Calculated properties

crystal & space group & functional & remark & result \\
\hline
HoPdCu4 & F-43m & DFT-r2SCAN & 4f moments left out & magnetic moment 0.00 μB per formula unit \\
ilmenite TiCdO$_{3}$ & No. 148 & optB86b-vdW & - & total magnetic moment per formula unit 0.00 μ_B \\